Computed values

Formula	Symmetry	Case	Method	Remark	Result
CsAgH₂	I-42d, No. 122	-	r²SCAN	-	5p orbital population per Cs atom (occupied states) 6.0; centroid of the occupied Cs 5p PDOS (E_VBM = 0) -9.00 eV; 4d orbital population per Ag atom (occupied states) 9.9; centroid of the occupied Ag 4d PDOS (E_VBM = 0) -3.38 eV; 1s orbital population per H atom (occupied states) 1.5; centroid of the occupied H 1s PDOS (E_VBM = 0) -2.90 eV
HfZrTi₂N₄	Pmmm, No. 47	-	GGA-PBEsol	without LO-TO splitting	ω_max(Γ) 625 1/cm
AgGa₂Al₂	R-3m, No. 166	-	r²SCAN	-	400–700 nm absorption cross section per volume of a sphere in water in the small-particle limit 3.0 μm²/μm³; 700–1350 nm absorption cross section per volume of a sphere in water in the small-particle limit 0.85 μm²/μm³
Hf₂WN₃	Immm, No. 71	fixed Hf₂CrN₃ cell	HSE	-	density of states within about 0.2 eV of the Fermi energy 0.225 states/eV per atom
barium hexafluorostannate (BaSnF₆)	R-3, No. 148	fluorine vacancy defect	r2SCAN with HSE06 band edges	-	unpaired electron number in the q = +1 state 0.00; unpaired electron number in the q = 0 state 1; unpaired electron number in the q = -1 state 0.00
Fr₅ClF₄	C2/m, No. 12	-	HSE	-	calculated lowest direct bandgap 5.88 eV; calculated band gap including spin-orbit coupling 5.72 eV; calculated SOC-corrected minimum direct gap 5.77 eV
Y₃BiO₇	P-1, No. 2	bismuth-on-yttrium antisite defect, on the 2i (0.46, 0.99, 0.25) site	r2SCAN with HSE06 band edges	further charges may be stable	free-to-bound emission linewidth at 300 K (hole capture in charge state +1) 0.59 eV
alpha-aluminium oxide	R-3c, No. 167	complex formed by a lanthanum dopant on an aluminum site and an yttrium dopant on an aluminum site	HSE	-	(2+/+) double donor level above the valence band 0.45 eV; (2+/+) double donor level below the conduction band 7.65 eV; (+/0) donor level above the valence band 0.94 eV; donor ionization energy (+/0) 7.16 eV; acceptor ionization energy (0/−) 7.93 eV; (0/−) acceptor level below the conduction band 0.18 eV
Ru₅PdAl₆	Immm, No. 71	-	r²SCAN	-	electrical resistivity at 300 K 12 μΩ·cm
SnPb₂CGe₂	I-4m2, No. 119	-	WC	-	frequency of the lowest Γ-point optical mode (negative values denote imaginary frequencies) 35.01 1/cm
Mg2CdZnTe4	P-4m2	+1% biaxial strain in the (110) plane	LDA+U	-	frequency of the lowest Γ-point optical mode (negative values denote imaginary frequencies) 32.38 1/cm; mean high-frequency relative permittivity 7.116; directionally averaged long-wavelength refractive index 2.667
MgSb₂H₂F₁₄	Pnma, No. 62	-	r²SCAN	-	5s orbital population per Sb atom (occupied states) 0.6; centroid of the occupied Sb 5s PDOS (E_VBM = 0) -6.94 eV; 5p orbital population per Sb atom (occupied states) 0.8; centroid of the occupied Sb 5p PDOS (E_VBM = 0) -3.58 eV; 1s orbital population per H atom (occupied states) 0.2; centroid of the occupied H 1s PDOS (E_VBM = 0) -5.92 eV
Ti₃MoIr₂	Cmmm, No. 65	+0.5% (001) biaxial strain	HISS	-	average volume per atom 15 Å^3/atom
TlTbP₂Se₆	P2₁, No. 4	-	r2SCAN+rVV10 and r2SCAN	signs depend on the cell's orientation	piezoelectric constant e34 -0.07 C m⁻²; piezoelectric constant e36 -0.02 C m⁻²
alpha-zirconium chloronitride	Pmmn, No. 59	-	rev-vdW-DF2	-	frequency of the lowest Γ-point optical mode (negative values denote imaginary frequencies) 79.57 1/cm; direction-averaged lattice contribution to the thermal conductivity at 300 K 11.39 W/(m·K); orientation-averaged phonon thermal conductivity at 300 K for isotopically pure material 11.69 W/(m·K)
CBr₄N₂S₃	Pna2₁, No. 33	-	HSE06+D3(BJ)	-	CBM effective mass 5.11 m_0
Y₂TeSe	P6₃/mmc, No. 194	-	r2SCAN+rVV10	-	electric field gradient Vzz at Y -1.12 ×10²¹ V/m²; Y quadrupolar asymmetry parameter ηQ 0.00; electric field gradient Vzz at Te 6.70 ×10²¹ V/m²; Te quadrupolar asymmetry parameter ηQ 0.00; electric field gradient Vzz at Se -0.19 ×10²¹ V/m²; Se quadrupolar asymmetry parameter ηQ 0.00
In2Ga2P3As	P3m1	neutral In-on-P antisite (site 5 of 6), 48-atom cell	GGA-PBEsol	-	calculated HOMO-LUMO gap 0.000 eV
La₃Cr₂N₆	I4/mmm, No. 139	-	r2SCAN+SOC	-	MAE per unit volume 0.35 MJ/m³; anisotropy energy E_ani 0.16 meV per magnetic atom
C₂₀H₃₀F₆FeP	C2/m, No. 12	-	r2SCAN+rVV10	-	DOS effective mass md* of the conduction band 16 m_0; Nc at 300 K 1.5e+21 cm^-3; energy difference from the first conduction band to the next with the same spin 2.04 eV; separation between Ec↑ and Ec↓ 1.34 eV; m*_DOS,h 11 m_0; valence band effective density of states Nv at 300 K 9.1e+20 cm^-3
Li₂PoO₃	Cmme, No. 67	-	r2SCAN+rVV10 shifted to the HSE06 gap	-	refractive index along the a axis at 589 nm 2.12; nb(589 nm) 1.89; n (E ∥ c, λ = 589 nm) 1.82
monoclinic MoO₂(010) on cubic SiC₂N₄(111)	-	-	r2SCAN+rVV10	-	shortest distance across the interface 1.66 Å; interface dipole potential step ΔV 0.828 eV
Co3VSe2S2	Cmm2	-	r2SCAN shifted to the HSE06 gap	-	calculated absorption onset relative to the band gap 0.03 eV; optical absorption edge at 10 μm⁻¹ (direct transitions only) 2.00 eV; direct optical absorption coefficient α at λ = 589 nm 21 per μm; ideal solar cell efficiency η (thickness L = 0.5 μm, direct absorption) 26.9 %
C₄H₁₂N₁₀O₈	P-1, No. 2	-	r2SCAN+rVV10	-	distance to the convex hull 390 meV per atom; cohesive energy per atom 4.17 eV atom⁻¹; crystal density 1.78 g/cc
SmPtGa	Pnma, No. 62	-	r²SCAN	4f levels left out	calculated band gap including spin-orbit coupling 0.00 eV
Cs2Pa2USe6	C2/m	-	r2SCAN+rVV10	-	average Bader charge of Cs 0.80 e; average Bader charge of Pa 1.99 e; average Bader charge of U 1.83 e; average Bader charge of Se -1.24 e
Sc2RhCu	Fm-3m	-	r²SCAN	-	400–700 nm absorption cross section per volume of a sphere in water in the small-particle limit 23 μm²/μm³; 700–1350 nm absorption cross section per volume of a sphere in water in the small-particle limit 8.4 μm²/μm³
B3 magnesium telluride	-	lithium at an interstitial site	r2SCAN+rVV10 with HSE06 band edges	-	(+/0) donor level above the valence band 3.28 eV; donor ionization energy (+/0) 0.05 eV
Na2InGaH4	Amm2	+1.6% uniaxial strain along [001]	GGA-PBEsol	-	frequency of the lowest Γ-point optical mode (negative values denote imaginary frequencies) -31.47 1/cm
CaLaY	I4mm, No. 107	-	r²SCAN	-	electric field gradient Vzz at Ca -0.81 ×10²¹ V/m²; Ca quadrupolar asymmetry parameter ηQ 0.11; size of the Ca NMR quadrupolar coupling CQ 0.800 MHz; frequency of the uppermost Ca NQR line 0.171 MHz; electric field gradient Vzz at La -2.27 ×10²¹ V/m²; La quadrupolar asymmetry parameter ηQ 0.13
CuAsSe	P-3m1	-	r²SCAN	-	bulk modulus K 71 GPa
Ba₃B₁₉O₇	P2₁, No. 4	-	r²SCAN	-	modulus of rigidity 129 GPa; tensile modulus 301 GPa